DFT results

CoPdSi [P4/nmm] by revTPSS (remark: the magnetic order is undecided) → total magnetic moment 0.19 μB/formula unit